First-principles data

According to DFT-r2SCAN, tetragonal Rh2CuInB (space group P4/mmm) has an elastic constant C11 of 376 GPa, an elastic constant C12 of 134 GPa, an elastic constant C13 of 94.6 GPa, an elastic constant C33 of 317 GPa, an elastic constant C44 of 31.5 GPa and an elastic constant C66 of 100 GPa.
According to DFT-r2SCAN, orthorhombic Ti6Fe5Ir (space group Immm) has an elastic constant C11 of 195 GPa, an elastic constant C12 of 37.6 GPa, an elastic constant C13 of 32.3 GPa, an elastic constant C22 of 219 GPa, an elastic constant C23 of 35.6 GPa and an elastic constant C33 of 193 GPa.
At the DFT-r2SCAN level, orthorhombic NbMo3B4 (space group Amm2) shows an elastic constant C44 of 221 GPa, an elastic constant C55 of 208 GPa and an elastic constant C66 of 254 GPa.
At the r2SCAN+rVV10 level, monoclinic C26H39Cl2N2O4Sc (space group C2) shows an elastic constant C46 of -0.7 GPa.
According to r2SCAN+rVV10, Sr2CeThP4 (space group P2/m) has an elastic constant C11 of 131 GPa, an elastic constant C12 of 37.8 GPa, an elastic constant C13 of 46.0 GPa, an elastic constant C22 of 132 GPa, an elastic constant C23 of 46.0 GPa and an elastic constant C33 of 109 GPa.
At the DFT-r2SCAN level, orthorhombic SrCa6Sn3N2 (space group Cmmm) shows an elastic constant C11 of 102 GPa, an elastic constant C12 of 24.9 GPa, an elastic constant C13 of 28.9 GPa, an elastic constant C22 of 86.8 GPa, an elastic constant C23 of 25.1 GPa and an elastic constant C33 of 103 GPa.
According to r2SCAN+U, Tl2CoF4 (space group C2/m) (remark: elastically unstable) has an elastic constant C11 of 81.4 GPa, an elastic constant C12 of 37.9 GPa, an elastic constant C13 of 28.5 GPa, an elastic constant C22 of 82.7 GPa, an elastic constant C23 of 28.6 GPa and an elastic constant C33 of 57.2 GPa.
According to r2SCAN+U, monoclinic Li2MnF5 (space group C2/c) has an elastic constant C46 of -1.6 GPa.